Computed values

Q: What does r2SCAN give for Sr2MgPd3Sn4 (space group P-4m2, tetragonal)?
A: The ε′(633 nm) is -9.0 and the imaginary part of the dielectric function at 633 nm is 8.5.

Task: estimate the r2SCAN with spin–orbit coupling result for BaPbO2 (space group P2_1/c, monoclinic).
Answer: SOC-induced valence-band spin splitting 0.00 meV, valence-band linear Rashba/Dresselhaus spin-splitting coefficient 0.00 eV Å, spin-orbit-induced spin splitting in the conduction band 0.00 meV and linear spin-splitting coefficient of the conduction band 0.00 eV Å